Simulation summary

Crystal, Space group, Case, Method, Remark, Result, experiment
BaZn2(PO4)2, P2_1/c, -, DFT (r2SCAN), without LO-TO splitting, highest optical phonon frequency at Γ 1125 cm⁻¹, -
HfWNbC3, P3m1, -, DFT (PBE), -, calculated electronic band gap 0.0 eV, -
O3-NiO2, -, -, r2SCAN+rVV10, -, maximum eigenvalue of the hole effective-mass tensor 8.496 m₀; splitting between the top two valence bands at the VBM 0.83 eV; hole effective mass averaged in the layer plane 2.74 m₀, -
Ba2ZnPuO6, Fm-3m, -, DFT (r2SCAN), -, density ρ 7.84 g/cc; energy above the convex hull of competing phases 33 meV atom⁻¹; cohesive energy 5.31 eV/atom, -
CuBr, R3m, -, hybrid DFT (HSE06), -, calculated direct band gap 2.31 eV, "CuBr (γ, cubic, F-43m): band gap 3.08 eV (direct, at low temperature)"
defect chalcopyrite CdAl2Se4, -, -, DD-RSH-CAM with spin-orbit coupling, -, calculated Eg^dir − Eg (DD-RSH-CAM) 0.00 eV, -
Pt2InSn2, P6_3/mmc, -, DFT (r2SCAN), -, density ρ 11.47 g/cc; energy above the convex hull of competing phases 28 meV atom⁻¹; cohesive energy 4.61 eV/atom; total DOS at the Fermi energy 0.34 per eV per atom, -
TiSiS, P4/nmm, -, DFT (PBEsol), -, "electron-phonon resistivity at 300 K along the direction of highest conductivity 19.03 micro-ohm cm; ratio of the largest to the smallest principal resistivity 5.43; resistivity due to phonon scattering at 77 K, calculated with Ziman's formula 1.60 micro-ohm cm; temperature coefficient of the phonon-limited resistivity at 300 K 0.43 % per K; Drude relaxation time at 300 K 29.7 fs; plasma frequency (PBEsol) 2.51 eV", -
NaNdZr2O6, Fm-3m, -, MACE-MPA-0 (machine-learned potential), -, Voigt–Reuss–Hill shear modulus 79.56 GPa; Hill-averaged Young's modulus 206.1 GPa; elastic stiffness c11 337.5 GPa; elastic stiffness c12 82.74 GPa; elastic stiffness c44 57.49 GPa; Hill-averaged Poisson ratio 0.295, -
LiHfPd2Sb2, I-42d, -, DFT (PBE), -, density ρ 8.42 g/cc; cohesive energy 4.15 eV/atom; total DOS at the Fermi energy 0.49 per eV per atom, -
La2O(CN2)2, C2/c, -, hybrid DFT (HSE06), -, calculated direct band gap 4.12 eV, -
Na2Sr(CO3)2, P1, -, DFT (r2SCAN), -, density ρ 3.19 g/cc; energy above the convex hull of competing phases 16 meV atom⁻¹; cohesive energy 5.42 eV/atom, -
KGa2Sn2, I4/mmm, -, DFT (r2SCAN), -, α_sol (flat surface) 40 %; plasmonic quality factor −ε1/ε2 at 555 nm 0.00; reflectivity at 555 nm 43 %; daylight transmittance at a film thickness of 10 nm 28 %; polarization contrast in reflectance at 555 nm 14 points; intermediate principal plasma energy normalized to the largest 1, -
SrPd5As3, Cmcm, -, DFT (r2SCAN), -, density ρ 8.42 g/cc; cohesive energy 4.07 eV/atom; total DOS at the Fermi energy 0.375 per eV per atom, -
CdHgS2, P3m1, -, hybrid DFT (HSE06), -, calculated electronic band gap 0.9 eV, -
Na4BaBi2Te, P4/mmm, -, r2SCAN+rVV10, -, formation energy per atom -0.8 eV/atom, -
TlAlO2(110) surface, Ima2, -, "DD-RSH-CAM, with the vacuum from r2SCAN", -, surface ionization energy (IE) calculated with the DD-RSH-CAM hybrid functional 6.25 eV; E_vac − E_CBM (DD-RSH-CAM) 1.81 eV, -
SiSn, F-43m, -, HSEsol, -, calculated maximum bandgap in the neighbourhood of the Fermi energy 1.046 eV; calculated energy gap between occupied and unoccupied states 1.046 eV, -
ScInN2, P3m1, +1.2% biaxial strain in the (0001) plane, DFT (PBEsol), -, cell length a 3.572 Å; lattice parameter c 5.351 Å; density ρ 5.273 g/cc; average nearest-neighbor distance ⟨dNN⟩ 2.113 Å; minimum distance from In to its nearest neighbors 2.152 Å; maximum first-shell In–neighbour separation r_max 2.180 Å, -
SrCuN, P4_2/mmc, temperature: 300, scattering in proportion to the density of states in r2SCAN with spin-orbit coupling, -, undoped Seebeck coefficient at 300 K (scattering rate proportional to the DOS) -108 uV/K, -
PrFe3CoSi4, I4/mmm, -, DFT (r2SCAN), -, formation energy per atom -0.4 eV/atom, -
CaAl2Si2-type BaMg2As2, P-3m1, -, DFT (PBE), -, average volume per atom 27 A^3/atom, -
B2PSb, R3m, +1.5% uniaxial strain along [0001], PBE+D3, -, E_strained − E_unstrained 3.033 meV atom⁻¹; uniaxial tensile stress (negative in compression) 4.415 GPa, -
RhAgCu2, P4/mmm, -, AM05, -, lowest Γ-point phonon frequency excluding acoustic modes (imaginary reported as negative) 47.96 cm⁻¹, -